Computed values

Compound  System  Functional  Remark  Result
amorphous In2O3  F on O's site, mean over sites, Fermi level at the valence band's top, against F2 molecules and O2 molecules  r2SCAN  the same calculation in HSE06 failed its lab check; a learned potential made the glass  defect formation enthalpy in charge state +1 -2.65 eV
amorphous Al2O3  P on O's site, mean over sites, Fermi level at the valence band's top, against black P and O2 molecules  r2SCAN  the same calculation in HSE06 failed its lab check; a learned potential made the glass  defect formation enthalpy in charge state +1 5.21 eV; defect formation enthalpy in charge state 0 7.11 eV; defect formation enthalpy in charge state -1 9.47 eV
a-Ta28.57O71.43  copper interstitial, site average, E_F = E_v, relative to fcc Cu metal  r2SCAN  the same calculation in HSE06 failed its lab check; a learned potential made the glass  defect formation enthalpy in charge state +3 -3.55 eV; defect formation enthalpy in charge state +2 -3.18 eV; defect formation enthalpy in charge state +1 -1.54 eV; defect formation enthalpy in charge state 0 2.08 eV; defect formation enthalpy in charge state -1 5.62 eV
a-Hf33.33O66.67  lanthanum replacing hafnium, site-averaged, E_F at the VBM, relative to dhcp La and hcp Hf  r2SCAN  the same calculation in HSE06 failed its lab check; a learned potential made the glass  defect formation enthalpy in charge state 0 2.88 eV; defect formation enthalpy in charge state -1 3.33 eV